DFT results

triclinic Ca2 Ge1 P4 Pt1 [#1] / DFT (r2SCAN) / volume of the conventional unit cell 678.4 Å³ / number of atoms in the cell 32
monoclinic La1 O6 Pa1 Sr2 [#14] / DFT (r2SCAN) / volume of the conventional unit cell (Z = 2) 331.4 Å³
monoclinic Cu2 Pt5 Rh2 [#12] / DFT (r2SCAN) / unit cell volume (Z = 2) 255.8 Å³
Li2InN [Cmcm] / PET-MAD-S 1.6 (machine-learned potential) (remark: doubtful: it relaxed to a cell whose proportions differ from the given one's by over 8%) / conventional cell volume (16 atoms) 207.1 Å³
tetragonal Cu2 I4 Zn1 [#121] / MACE-MPA-0+D3(BJ) (machine-learned potential) / unit-cell volume 421.8 Å³ / number of formula units Z 2
orthorhombic Ga1 Si1 Ta1 [#63] / r2SCAN+D4 / cell volume 181.3 Å³ / number of atoms in the cell 12
PtTe2 [P21/c] / r2SCAN+D4 / volume of the conventional unit cell (Z = 2) 149.6 Å³
triclinic Cu2 O6 Rh1 Ti1 [#2] / DFT (r2SCAN) / volume of the unit cell (Z = 4) 419.2 Å³ / volume per atom 10.48 Å³